monoclinic LiHgSbS3 (space group #9) was studied in r2SCAN+rVV10, where its unit cell volume equals 543.8 Å³ and its number of formula units Z equals 4.
Within LDA, monoclinic cobalt phosphorus trisulfide (CoPS3) (space group #12) (remark: doubtful: it relaxed to a cell whose proportions differ from the given one's by over 8%) is found to have a unit cell volume (20 atoms) of 319.6 Å³.
Within GGA-PBEsol, tetragonal PdCuAsO (space group #129) is found to have a unit cell volume of 129.7 Å³ and a number of formula units Z of 2.
CrP4 (space group C2/c) was studied in OFR2, where its unit cell volume equals 296.4 Å³, its number of formula units Z equals 4 and its volume per atom equals 14.82 Å³.
Within PBE+D3, rhombohedral cadmium mercury selenide CdHgSe2 (space group #160) is found to have a unit cell volume (hexagonal axes) of 350.7 Å³ and a number of formula units Z of 3.
Within r2SCAN+rVV10, trigonal K3Ba2La3Pt4Zn4C12 (space group #164) is found to have a unit cell volume of 572.3 Å³ and a number of formula units Z of 1.
tetragonal chromium hafnium zirconium oxide CrHf7Zr8O32 (space group #121) was studied in r²SCAN, where its unit cell volume (Z = 2) equals 1059 Å³.
hexagonal tungsten molybdenum selenide WMo3Se8 (space group #187) was studied in r2SCAN+rVV10, where its unit cell volume equals 247.8 Å³ and its number of formula units Z equals 1.